Simulation summary

[DFT (LDA)] NaTlSeS2 [Cc] (remark: doubtful: it includes the strain energy of another functional's geometry): ΔH_mix relative to NaTlS3 (Cm) and NaTlSe3 (Cm) = 17.16 meV atom⁻¹